Q: What does r2SCAN give for Li$_{2}$HgHfF$_{8}$ (space group I$\bar{4}$)?
A: The energy above hull is 0.0 meV/atom, the cohesive energy is 4.61 eV/atom, the density is 6.49 g/cm³ and the formation energy with spin-orbit coupling is -3.184 eV/atom.

Task: estimate the r2SCAN+rVV10 result for C15H20ClNO3 (space group P-1).
Answer: energy above hull 199 meV/atom, cohesive energy 4.65 eV/atom and density 1.47 g/cm³

Task: estimate the r2SCAN result for cubic Mg$_{3}$B$_{7}$O$_{13}$Br boracite.
Answer: energy above hull 0.0 meV/atom, cohesive energy 6.31 eV/atom and density 3.29 g/cm³

When Sr2FeMoO6 (I4/m) is measured, the density is 5714 kg/m³, or 5.714 g/cm³ (tetragonal double perovskite).
Q: What does r2SCAN+U give for tetragonal strontium iron molybdate (space group I4/m, No. 87)?
A: The energy above hull is 10 meV/atom and the density is 5.68 g/cm³.

Task: estimate the r2SCAN result for Nd$_{3}$BeCrS$_{7}$ (space group P6$_{3}$) (remark: 4f levels left out).
Answer: energy above hull 32 meV/atom, density 4.64 g/cm³ and net moment without 4f moments 0.00 μB per formula unit

Q: What does r2SCAN+rVV10 give for NaAcSe2 (space group I41/amd)?
A: The energy above hull is 0.0 meV/atom, the cohesive energy is 4.59 eV/atom, the density is 5.60 g/cm³ and the formation energy with spin-orbit coupling is -1.997 eV/atom.

Task: estimate the r2SCAN result for AlAm$_{2}$TaO$_{6}$ (space group I4/m).
Answer: energy above hull 0.0 meV/atom, cohesive energy 6.50 eV/atom, density 11.09 g/cm³ and formation energy with spin-orbit coupling -3.147 eV/atom

Q: What does r2SCAN+rVV10 give for C$_{3}$H$_{3}$Cu$_{3}$I$_{3}$N$_{3}$ (space group Pnma)?
A: The energy above hull is 157 meV/atom, the cohesive energy is 4.14 eV/atom, the density is 4.19 g/cm³ and the formation energy with spin-orbit coupling is -0.052 eV/atom.

Q: What does r2SCAN+U give for CuNi$_{2}$(PO$_{4}$)$_{2}$ (space group P2$_{1}$/c)?
A: The energy above hull is 0.0 meV/atom and the density is 4.35 g/cm³.

Q: What does r2SCAN give for LiBaAgGeS$_{4}$ (space group I$\bar{4}$)?
A: The energy above hull is 0.0 meV/atom, the cohesive energy is 3.97 eV/atom and the density is 4.07 g/cm³.

Task: estimate the r2SCAN result for Ag$_{2}$TiF$_{6}$ (space group P$\bar{3}$1m).
Answer: energy above hull 0.0 meV/atom, cohesive energy 4.35 eV/atom and density 4.83 g/cm³

Task: estimate the r2SCAN result for Ca$_{2}$AmNbO$_{6}$ (space group Pc).
Answer: energy above hull 22 meV/atom, cohesive energy 6.21 eV/atom, density 6.37 g/cm³ and formation energy with spin-orbit coupling -3.230 eV/atom

Task: estimate the r2SCAN+rVV10 result for K$_{2}$ZrI$_{4}$Cl$_{2}$ (space group C2/m).
Answer: energy above hull 17 meV/atom, cohesive energy 3.48 eV/atom, density 3.83 g/cm³ and formation energy with spin-orbit coupling -1.660 eV/atom

Q: What does r2SCAN+rVV10 give for Fr3TcO4 (space group Pmn21)?
A: The energy above hull is 0.0 meV/atom, the density is 6.28 g/cm³ and the formation energy with spin-orbit coupling is -1.675 eV/atom.

Task: estimate the r2SCAN+rVV10 result for Fr$_{2}$RbBr$_{3}$ (space group P$\bar{3}$m1).
Answer: energy above hull 42 meV/atom, density 4.59 g/cm³ and formation energy with spin-orbit coupling -1.947 eV/atom

Task: estimate the r2SCAN+rVV10 result for KYCdCl$_{6}$ (space group P$\bar{3}$1c).
Answer: energy above hull 24 meV/atom, cohesive energy 3.80 eV/atom and density 2.83 g/cm³

Task: estimate the r2SCAN result for Na$_{3}$PSe$_{3}$S (space group R3c).
Answer: energy above hull 0.0 meV/atom, cohesive energy 3.09 eV/atom and density 3.22 g/cm³

Q: What does r2SCAN+rVV10 give for K4CeDy3S8 (space group R-3m)?
A: The energy above hull is 6 meV/atom, the density is 4.15 g/cm³ and the net moment without the 4f moments of Dy is 1 μB per formula unit.

Q: What does r2SCAN give for Li$_{2}$DySbS$_{4}$ (space group P2/m) (remark: 4f levels left out)?
A: The energy above hull is 30 meV/atom, the density is 4.33 g/cm³ and the formation energy with spin-orbit coupling is -1.421 eV/atom.

Q: What does r2SCAN give for half-Heusler LuNiBi (space group F-43m)?
A: The energy above hull is 0.0 meV/atom, the cohesive energy is 4.45 eV/atom, the density is 11.47 g/cm³ and the formation energy with spin-orbit coupling is -0.654 eV/atom.

Task: estimate the r2SCAN+rVV10 result for C12H12NaO12Sm (space group C2221) (remark: 4f levels left out).
Answer: energy above hull 138 meV/atom and density 2.23 g/cm³

Q: What does r2SCAN+rVV10 give for CuAu$_{2}$F$_{8}$ (space group P$\bar{1}$)?
A: The energy above hull is 15 meV/atom, the cohesive energy is 3.08 eV/atom, the density is 6.97 g/cm³ and the formation energy with spin-orbit coupling is -1.387 eV/atom.

Task: estimate the r2SCAN result for MgGeB$_{2}$O$_{6}$ (space group C2/c).
Answer: energy above hull 88 meV/atom, cohesive energy 5.89 eV/atom and density 4.09 g/cm³

Q: What does r2SCAN give for CsClF$_{2}$ (space group Pnnm)?
A: The energy above hull is 17 meV/atom, the cohesive energy is 2.77 eV/atom and the density is 3.25 g/cm³.